We ran r²SCAN-L on Pd4Ni (space group I4/mmm) and found that its density of states within about 0.2 eV of the Fermi level is 1.264 states/eV per atom, its spin polarisation near the Fermi level is -46.09 % and its largest spin moment on one atom is 0.950 μB.

We ran Boltzmann equation in PET-MAD, on a structure that the potential relaxed and DFT didn't on hexagonal B6CrMo2P12 (space group P-62m) (temperature: 300) and found that its mean lattice thermal conductivity at 300 K by the Boltzmann equation in a learned potential is 67.84 W/(m K), its lattice thermal conductivity in its best direction at 300 K by the Boltzmann equation in a learned potential is 82.22 W/(m K), its lattice thermal conductivity in its worst direction at 300 K by the Boltzmann equation in a learned potential is 39.10 W/(m K), its ratio of the best direction's lattice thermal conductivity to the worst's at 300 K by the Boltzmann equation in a learned potential is 2.10, its mean lattice thermal conductivity with one isotope of each element at 300 K by the Boltzmann equation in a learned potential is 73.49 W/(m K) and its mean width of the phonons, as a share of their frequency, at 300 K by the Boltzmann equation in a learned potential is 0.21 %.

We ran r²SCAN+rVV10 on glassy Hf0.68La0.32O0.754N0.724 (remark: a learned potential made the glass) and found that its density is 8.418 g/cm³, its Young's modulus is 109.269 GPa, its mean coordination of the cations is 5.699, its mean bond length is 2.248 Å and its formation energy is -2.700 eV/atom.

When tetragonal OSeU (space group P4/nmm) is calculated with r2SCAN, the mean Bader basin volume (U) is 17.6 Å³, the mean Bader basin volume (O) is 10.9 Å³ and the mean Bader basin volume (Se) is 25.6 Å³.

When NaAgPtBr6 (space group P312) is calculated with HSE06, the volume is 30.7 Å³/atom.

When tetragonal AsIn3P2 (space group P-4m2) (P-4m2 order with 22% unlike pairs) is calculated with HSE06, the energy of formation is -0.34 eV/atom.

We ran r2SCAN on orthorhombic AuNi5Zn6 (space group Cmmm) and found that its plasma frequency is 6.44 eV, its rms Fermi velocity is 8.55 ×10⁵ m/s, its resistivity times mean free path is 10.4 ×10⁻¹⁶ Ω m², its lowest plasma frequency is 5.45 eV, its highest plasma frequency is 8.01 eV and its resistivity times mean free path along best axis is 6.80 ×10⁻¹⁶ Ω m².

When monoclinic BaCoO5Pu (space group C2/c) is calculated with r²SCAN+U, the energy above hull is 119 meV/atom and the density is 6.69 g/cm³.

We ran r²SCAN+rVV10 on Cu2Se (space group C2/m) and found that its interband ε2 (3 eV) is 8.6 and its interband ε2 (5 eV) is 8.2.

When the β-(AlxGa1−x)2O3 (x = 0.75)/β-Al1.25In0.5Ga0.25O3 interface, strained to β-Al0.75Ga1.25O3 (001) is calculated with a dielectric-dependent hybrid with spin–orbit coupling, the electron barrier from the first layer into the second is -0.929 eV, the calculated first layer's gap is 6.831 eV and the calculated second layer's gap is 5.601 eV.

When trigonal Br6PbSbTl (space group P-31c) is calculated with r²SCAN+rVV10 (remark: has imaginary modes; without LO-TO splitting), the top optical phonon is 184 cm-1.

When monoclinic Ba2MnNbO6 (space group C2/c) is calculated with r²SCAN+U, the net moment is 0.00 μB/atom.

We ran r2SCAN on EuZrS3 (space group Pnma) (at 600 K) and found that its frequency below which heat is carried in 100 nm grains (50%) is 65 cm-1 and its frequency below which heat is carried in 100 nm grains (90%) is 196 cm-1.

When arsenic at the tellurium position in marcasite-type RuTe2 (space group Pnnm) (in the growth that favours it most) is calculated with r²SCAN with HSE06 band edges (remark: further charges may be stable), the formation energy with Fermi level in mid gap is 0.49 eV.

We ran r2SCAN on orthorhombic C4F2LiN4P (space group Pbcm) and found that its electron mass (along b) is 2.6 m_e, its electron mass (along c) is 4.5 m_e and its electron mass (along a) is 5.4 m_e.

We ran PBEsol on Au4Ni (space group I4/mmm) and found that its density of states within about 0.2 eV of the Fermi level is 0.493 states/eV per atom.